Computed values

HSE06 gives Si-site W in amorphous Si4N2O5 (remark: this method missed its lab check in oxides; a learned potential made the glass; HSE06 spreads holes too much in silica) a standard deviation over sites of the vertical level above valence band (charge +2 to +1) of 0.76 eV, a standard deviation over sites of the vertical level above valence band (charge +1 to 0) of 0.50 eV, a standard deviation over sites of the vertical level above valence band (charge 0 to +1) of 0.56 eV, a standard deviation over sites of the vertical level above valence band (charge 0 to -1) of 0.50 eV and a standard deviation over sites of the vertical level above valence band (charge -1 to 0) of 0.77 eV.
HSE06 predicts that Al-site Ni in amorphous Al2HfO5 (remark: this method missed its lab check; a learned potential made the glass; only 2 of 6 sites gave a value) has a standard deviation over sites of the vertical level above valence band (charge 0 to +1) of 0.21 eV.
HSE06 predicts that the Cu interstitial in amorphous InGaZnO4 (remark: this method missed its lab check; a learned potential made the glass) has a standard deviation over sites of the vertical level above valence band (charge +3 to +2) of 0.47 eV and a standard deviation over sites of the vertical level above valence band (charge +1 to +2) of 0.51 eV.
HSE06 predicts that Hf-site Ag in amorphous HfO2 (remark: this method missed its lab check; a learned potential made the glass; only 3 of 6 sites gave a value) has a standard deviation over sites of the vertical level above valence band (charge -1 to 0) of 0.24 eV.
HSE06 predicts that Al-site Ti in amorphous LaAlO3 (remark: this method missed its lab check; a learned potential made the glass) has a standard deviation over sites of the vertical level above valence band (charge +1 to 0) of 0.35 eV, a standard deviation over sites of the vertical level above valence band (charge 0 to +1) of 0.22 eV and a standard deviation over sites of the vertical level above valence band (charge -1 to 0) of 0.20 eV.
HSE06 gives Ru on Nb's site in amorphous Nb2O5 (remark: this method missed its lab check; a learned potential made the glass; only 3 of 6 sites gave a value) a standard deviation over sites of the vertical level above valence band (charge -2 to -3) of 0.15 eV.
HSE06 predicts that F on O's site in amorphous Al2SiO5 (remark: this method missed its lab check; a learned potential made the glass; HSE06 spreads holes too much in silica; only 3 of 6 sites gave a value) has a standard deviation over sites of the vertical level above valence band (charge 0 to +1) of 0.37 eV and a standard deviation over sites of the vertical level above valence band (charge 0 to -1) of 0.42 eV.
HSE06 gives a Sn monovacancy in amorphous SnO2 (remark: this method missed its lab check; a learned potential made the glass; only 3 of 6 sites gave a value) a standard deviation over sites of the vertical level above valence band (charge -4 to -3) of 0.22 eV.